First-principles data

Rb₃La₂CeO₆ in C2/m | r2SCAN+U | site-resolved magnetic moment (Ce) 0.93 μ_B